Q: What does the Bethe-Salpeter equation for an X-ray absorption spectrum (on r2SCAN's bands) give for LiP5 (Pna21) (remark: at one of P's 5 sites)?
A: The cross-section at the first peak of the P K edge by the Bethe-Salpeter equation is 0.46 Mb.